DFT results

- orthorhombic Ni₂Na₄O₅ [Fddd, #70]: DFT (r2SCAN) total magnetic moment 0.00 μB/formula unit
- rhombohedral B₂CS [R3m, #160]: r2SCAN+rVV10 total magnetic moment 0.00 μB/formula unit
- monoclinic NbCuOCl₄ [C2, #5]: r2SCAN+D4 total magnetic moment 0.00 μB/formula unit
- MnAlO3 [P-1]: r2SCAN+U total magnetic moment 0.00 μB/formula unit
- tetragonal MnRbS₂ [I-4m2, #119]: hybrid DFT (HSE06) (remark: not the ground state) total magnetic moment 4.0 μB/formula unit
- tetragonal GaRbTe₂ [I4/mcm, #140]: DFT (r2SCAN) total magnetic moment 0.00 μB/formula unit
- cubic BeZn₃S₄ [P-43m, #215]: DFT (r2SCAN) total magnetic moment 0.00 μB/formula unit
- HfH [P63/mmc]: DFT (r2SCAN) total magnetic moment 0.00 μB/formula unit
- tetragonal Al₁₅InMg₈Ge₈N₃₂ [I-4, #82]: r2SCANh total magnetic moment 0.00 μB/formula unit
- cubic Pt₃Rh₃Ni₂ [Im-3m, #229]: DFT (r2SCAN) total magnetic moment 3.97 μB/formula unit
- Nb4V3Rh [P4/mmm]: DFT (r2SCAN) total magnetic moment 0.00 μB/formula unit
- rhombohedral CaSrO₂ [R-3m, #166]: r2SCAN+rVV10 total magnetic moment 0.00 μB/formula unit
- triclinic Ga₂ZnGeN₄ [P1, #1]: hybrid DFT (HSE06) total magnetic moment 0.00 μB/formula unit
- tetragonal ZnCo₂Sc₃ [P4/mmm, #123]: DFT (r2SCAN) (remark: other calculations of this phase find no net moment) total magnetic moment 0.63 μB/formula unit
- Fe7Co [C2/m]: DFT-PBE total magnetic moment 18.43 μB/formula unit
- hexagonal Cs₂Mg₂S₃O₁₂ [P6₃, #173]: DFT (r2SCAN) total magnetic moment 0.00 μB/formula unit
- spiroffite-type Co₂Te₃O₈: r2SCAN+U+rVV10 total magnetic moment 0.00 μB/formula unit
- SmPS4 [I41/acd]: DFT (r2SCAN) (remark: 4f moments left out) total magnetic moment 0.00 μB/formula unit
- triclinic WRb₂CsCl₈ [P-1, #2]: r2SCAN+U+rVV10 total magnetic moment 0.00 μB/formula unit
- CsRbNi15In13Sb4 [R3m]: r2SCAN+rVV10 total magnetic moment 0.00 μB/formula unit
- cubic Sn₂Ca₆NF [Fm-3m, #225]: DFT (r2SCAN) total magnetic moment 0.00 μB/formula unit
- Li2CoSi3 [P4332]: DFT (r2SCAN) total magnetic moment 0.00 μB/formula unit
- Tm2CdGe2 [P4/mbm]: DFT (r2SCAN) (remark: 4f moments left out) total magnetic moment 0.00 μB/formula unit
- hexagonal Ga₃Co₂FeZr₃ [P-62m, #189]: MN15-L (remark: another spin order may be lower) total magnetic moment 2.83 μB/formula unit
- Co2Al3 [I4/mmm]: DFT (r2SCAN) (remark: the magnetic order is undecided) total magnetic moment 0.00 μB/formula unit
- Gd2NBr3 [P-1]: DFT (r2SCAN) (remark: the magnetic order is undecided) total magnetic moment 0.00 μB/formula unit
- Cr2MnF12 [I-42d]: DFT (r2SCAN) (remark: another spin order may be lower) total magnetic moment 6.99 μB/formula unit
- Sc3S2 [R-3m]: DFT (r2SCAN) total magnetic moment 0.84 μB/formula unit
- hexagonal Al₃HfSc₅ [P6₃/mcm, #193]: DFT (r2SCAN) total magnetic moment 0.94 μB/formula unit
- ZrRuBi [F-43m]: r2SCAN+rVV10 total magnetic moment 0.00 μB/formula unit
- hexagonal AuThGe [P6₃/mmc, #194]: r2SCAN+rVV10 total magnetic moment 0.00 μB/formula unit
- monoclinic VMnSe₄ [P2/m, #10]: r2SCAN+rVV10 total magnetic moment 4.17 μB/formula unit